- V3Co6ZnGa2 in Immm: DFT (PBEsol) cell volume (24 atoms) 273.6 Å³
- In3GaAs2P2 in Pmm2: rev-vdW-DF2 cell volume 211.3 Å³, number of formula units Z 1
- Hf2PtS3Se3 in P3m1: rVV10 cell volume (Z = 1) 206.3 Å³
- Rb2AgFeF6 in Fm-3m: r2SCAN+U cell volume 650.4 Å³, number of formula units Z 4, volume per atom 16.26 Å³
- Ca2Pd4GeSi in P-3m1: r2SCAN meta-GGA cell volume (8 atoms) 154.3 Å³
- CaBi2S4 in Cmcm: r2SCAN meta-GGA cell volume 707.1 Å³, number of formula units Z 4, volume per atom 25.25 Å³
- iodine in I4/mmm: rev-vdW-DF2 cell volume 75.84 Å³, number of atoms in the cell 2, volume per atom 37.92 Å³
- TaRu3 in P63/mmc: MACE-MPA-0 (machine-learned potential) cell volume (8 atoms) 119.2 Å³